Computed values

Au4 In6 Rb1 [P6̄m2]; DFT-r2SCAN; net magnetization 0.00 Bohr magnetons per atom
Ba2 Bi1 I2 Sb1 [P4̄m2]; r2SCAN+rVV10; net magnetization 0.00 Bohr magnetons per atom
LiPF6 [P-31c]; r2SCAN0; net magnetization 0.00 Bohr magnetons per atom
Sn1 Th3 [Pm3̄m]; DFT-r2SCAN; net magnetization 0.00 Bohr magnetons per atom
Rb2AuTaSe4 [Fddd]; DFT-PBE; net magnetization 0.00 Bohr magnetons per atom
Li2 Mn1 O1 Se1 [P4/mbm]; DFT-r2SCAN; net magnetization 0.00 Bohr magnetons per atom
RbIO3 [R3m]; DFT-HSE06; net magnetization 0.00 Bohr magnetons per atom
F4 O12 Te7 [P1]; DFT-r2SCAN; net magnetization 0.00 Bohr magnetons per atom
Cu1 K5 Sb2 [R3̄m]; DFT-PBE; net magnetization 0.00 Bohr magnetons per atom
As1 Mo1 Na1 O6 [Pca2₁]; DFT-r2SCAN; net magnetization 0.00 Bohr magnetons per atom
F3 Sb1 [Aea2]; PBE0; net magnetization 0.00 Bohr magnetons per atom
Cd1 Te1 [P6₄22]; r2SCAN+rVV10; net magnetization 0.00 Bohr magnetons per atom
Os3 Re1 Yb2 [P6₃/mmc]; DFT-PBEsol; net magnetization 0.00 Bohr magnetons per atom
GdTaVO6 [P21]; DFT-r2SCAN; net magnetization 0.00 Bohr magnetons per atom
RbSnSb [Imm2]; r2SCAN+rVV10; net magnetization 0.00 Bohr magnetons per atom
Ba2 O6 Ru1 Ta1 [Fm3̄m]; DFT-r2SCAN; net magnetization 0.10 Bohr magnetons per atom